Simulation summary

melilite-type Ba<sub>2</sub>FeGe<sub>2</sub>O<sub>7</sub>, (1 0 0)-oriented surface, Ba termination above O and GeO, from the bulk band edges / HSE06 hybrid DFT / surface ionization energy: 2.14 eV
lanthanum copper silicide (La<sub>2</sub>CuSi) [Pmmm] / MACE-MPA-0 (machine-learned potential) (remark: doubtful: it relaxed to a cell whose proportions differ from the given one's by over 8%) / energy of formation: -0.34 eV/atom
ordered In<sub>0.875</sub>Al<sub>0.125</sub>Sb [F-43m], for T = 300 K / r²SCAN+rVV10 / cubic forces at classical thermal displacements percent of harmonic: 19 / four phonon percent of heat carrying phonons scattering: 21
Nb3V2Cr [Cmmm], +2.4% biaxial strain in the (001) plane / optB88-vdW / density of states within about 0.2 eV of the Fermi level: 1.419 states/eV per atom
NbCu2 [P63/mmc], neutral Cu vacancy (site 2 of 2), 36-atom cell, Cu-rich / r²SCAN+SOC (remark: doubtful: it includes the strain energy of another functional's geometry) / defect formation energy: 1.79 eV
Rb2TeO2F4 [I4/m], -2.4% uniaxial strain along [001], other dimensions held / GGA-PBEsol / lowest optical phonon at the zone centre (negative if imaginary): 61.36 cm⁻¹ / mean electronic relative permittivity: 2.228 / long-wavelength refractive index (mean over directions): 1.492 / birefringence (extraordinary less ordinary index): 0.045
O<sub>8</sub>RbS<sub>2</sub>V [R-3] / r²SCAN+U / mean electron mass: 8.70 m_e
FePSe [P21/c] / r2SCAN meta-GGA / calculated least direct gap: 1.24 eV
tetragonal Si<sub>3</sub>Ge(110) [diamond structure (100)] deposited on orthorhombic antimony selenide (100) / r²SCAN+rVV10 / shortest distance across: 2.23 Å / interface dipole: -0.62 eV
cubic perovskite CsCaF3 [Pm-3m], F vacancy / r²SCAN with HSE06 band edges / emission width at 300 K (hole capture at charge 0): 0.67 eV
WO3 [P6/mmm] / PBEsol+SOC / calculated band gap: 0.00 eV; vs observed: WO3 (monoclinic, P21/c): band gap 2.8 eV
rhodium iridium oxide (RhIr<sub>2</sub>O<sub>6</sub>) [P321] / r2SCAN meta-GGA / mean Bader basin volume (Rh): 10.8 Å³ / mean Bader basin volume (Ir): 11.9 Å³ / mean Bader basin volume (O): 9.8 Å³
CsCaCrF6 [Imma] / r²SCAN+U / net moment: 0.00 μB/atom
zinc-blende InP [F-43m], S on P's site next to Sn on In's site / r2SCAN meta-GGA / binding energy (positive if they attract) (S_P(+1) + Sn_In(+1) → S_P–Sn_In(+2)): -0.55 eV
Br<sub>6</sub>HgKSb [P312] / r²SCAN+rVV10 / mean Bader basin volume (K): 22.1 Å³ / mean Bader basin volume (Hg): 21.1 Å³ / mean Bader basin volume (Sb): 20.6 Å³ / mean Bader basin volume (Br): 40.4 Å³
silver magnesium fluoride (AgMg<sub>2</sub>F<sub>5</sub>) [Cmcm] / r2SCAN meta-GGA / electron mass (along a): 0.53 m_e / electron mass (along c): 0.60 m_e / electron mass (along b): 0.64 m_e